Calculated properties

Fe6In2SnSb (P-6m2); PBEsol; volume of the conventional unit cell (10 atoms): 158.7 Å³
Sr2IrGa (R3m); SevenNet-l3i5 (machine-learned potential); unit cell volume (hexagonal axes): 415.7 Å³; number of atoms in the cell: 12
Mo4O9F3 (R3); r2SCAN; unit-cell volume (hexagonal axes, Z = 3): 669.1 Å³
InN (indium nitride); PBEsol; volume of the conventional unit cell: 62.10 Å³; number of formula units Z: 2
Ba4Ra2As3I3 (P-1); PET-MAD-S 1.6 (machine-learned potential); unit cell volume (Z = 1): 520.9 Å³
Li2NiO3 (C2/m); r2SCAN; unit cell volume (Z = 4): 188.9 Å³
AuSbAs2 (I-42d); MACE-MPA-0 (machine-learned potential); volume of the conventional unit cell: 445.1 Å³; number of atoms in the cell: 16; volume per atom: 27.82 Å³
Sr3ZnO4 (Cmmm); PBEsol; unit cell volume: 244.1 Å³; number of formula units Z: 2; volume per atom: 15.25 Å³
V3Sn2Se2 (C2); r2SCAN; cell volume V (Z = 2): 275.0 Å³; volume per atom: 19.64 Å³
Cr3Pd4 (I4/mmm); PBEsol; unit cell volume (Z = 2): 183.6 Å³; volume per atom: 13.11 Å³
AgIn3P2Te2 (P-4m2); r2SCAN+rVV10; cell volume V (Z = 1): 233.6 Å³
HfNi4Cd (F-43m); r2SCAN; cell volume (24 atoms): 315.4 Å³